DFT results

Q: What does r2SCAN+rVV10 and r2SCAN give for monoclinic Sb₂O₅C (Cm)?
A: The mean LO phonon frequency ωLO is 53 meV.